At the DFT (LDA) level, La3Mg [Pm-3m] shows a volume of the conventional unit cell (Z = 1) of 127.6 Å³.
According to r²SCAN+SOC, MgZr3Pt2PdAl2 [Amm2] has a volume of the conventional unit cell of 325.6 Å³ and a number of atoms in the cell of 18.
At the DFT-r2SCAN level, Sc6MnNi [Amm2] shows a volume of the conventional unit cell of 3365 Å³, a number of atoms in the cell of 160 and a volume per atom of 21.03 Å³.
According to rev-vdW-DF2, WMo2S4Te2 [P3m1] has a volume of the conventional unit cell of 187.1 Å³ and a number of atoms in the cell of 9.
According to r²SCAN+rVV10, Ge5Se7 [C2/m] has a volume of the conventional unit cell (Z = 2) of 555.8 Å³ and a volume per atom of 23.16 Å³.
At the DFT (LDA) level, PtAl7 [Fm-3m] shows a volume of the conventional unit cell (Z = 4) of 482.3 Å³.
According to SevenNet-l3i5 (machine-learned potential), Li3AcAs2 [P-3m1] has a volume of the conventional unit cell of 123.8 Å³, a number of atoms in the cell of 6 and a volume per atom of 20.63 Å³.
According to DFT-PBEsol, HgCd2O3 [Cm] has a volume of the conventional unit cell (24 atoms) of 405.9 Å³ and a volume per atom of 16.91 Å³.
At the DFT-PBEsol level, HfZr5 [P6/mmm] shows a volume of the conventional unit cell (6 atoms) of 132.1 Å³.
At the DFT-HSE06 level, Hf2Mo3VC6 [P3m1] shows a volume of the conventional unit cell (12 atoms) of 126.8 Å³.
At the r²SCAN+rVV10 level, C2H2N6 [P21/c] shows a volume of the conventional unit cell (Z = 2) of 187.0 Å³.
At the vdW-DF2 level, Ca3Cu2Hg2P4 [P-3m1] shows a volume of the conventional unit cell (11 atoms) of 245.4 Å³.
At the DFT-r2SCAN level, Zn4PS2Br [I-4] shows a volume of the conventional unit cell (16 atoms) of 339.8 Å³ and a volume per atom of 21.24 Å³.
At the DFT-PBEsol level, CoMo3 [Immm] shows a volume of the conventional unit cell (Z = 2) of 113.7 Å³.
According to DFT-r2SCAN, tin dioxide (SnO2) [P6222] has a volume of the conventional unit cell of 204.5 Å³ and a number of formula units Z of 3.
At the MACE-MPA-0 (machine-learned potential) level, Cd2Sn2SSe3 [Pmm2] shows a volume of the conventional unit cell of 201.0 Å³, a number of formula units Z of 1 and a volume per atom of 25.12 Å³.